Calculated properties

Formula, Symmetry, System, Functional, Result
tetragonal Hf-Au compound Hf5Au3, "P4/mmm, no. 123", -, r²SCAN, V/N 20 Å^3/atom
Mo0.738Cr0.262Si2, "P6222, no. 180", statistically disordered mixed crystal, r²SCAN, E_form -0.4 eV atom⁻¹